La2MgRh3Sb4 (P-4m2) / r²SCAN / energy above hull 69 meV/atom / cohesive energy 4.52 eV/atom / states at Fermi level 0.38 per eV per atom / unenhanced Sommerfeld coefficient 9.0 mJ/(mol K²) / density 8.03 g/cm³ / formation energy with spin-orbit coupling -0.904 eV/atom
Co4CuNiSe8 (F-43m) / r²SCAN / energy above hull 4 meV/atom / cohesive energy 3.76 eV/atom / states at Fermi level 0.54 per eV per atom / unenhanced Sommerfeld coefficient 17.8 mJ/(mol K²) / density 6.79 g/cm³